{"compound": "monoclinic Ca2 Ga3 Ge1", "space_group": "Cm", "method": "DFT-r2SCAN", "mass per unit volume [g/cm3]": 4.726, "average nearest-neighbor distance [angstrom]": 2.775, "cell parameter a [angstrom]": 10.72, "cell length b [angstrom]": 4.331, "c [angstrom]": 7.117, "conventional unit-cell parameter β [°]": 129.7}